tetragonal Mg4ZnO5 in I4/mmm; GGA-PBEsol; extraordinary minus ordinary refractive index: -0.024
cubic Mg4TeSe3 in P-43m; GGA-PBEsol; extraordinary minus ordinary refractive index: 0.000